| Crystal | Functional | Electron barrier from the first layer into the second [eV] | Hole barrier from the first layer into the second [eV] | Calculated first layer's gap [eV] | Calculated second layer's gap [eV] |
|---|---|---|---|---|---|
| interface of Ge with Si0.75Ge0.21875Sn0.03125 on a (001) Ge substrate | HSE06 + SOC | -0.530 | 0.389 | 0.716 | 0.574 |